r2SCAN+rVV10 with HSE06 band edges gives the trigonal SrMg₂Bi₂(10-11)/rhombohedral B(10-11) heterojunction a CBM of SrMg₂Bi₂ relative to B of -1.48 eV.

r2SCAN+rVV10 with HSE06 band edges gives the cubic ZnSe(110)/cubic Ge(110) heterojunction (remark: this method missed its lab check) a CBM of ZnSe relative to Ge of 0.12 eV. Measurements on the interface of Ge with ZnSe find a conduction band offset of 0.51 eV (ZnSe's edge is the higher, average of several measurements, amorphous and crystalline Ge, photoemission).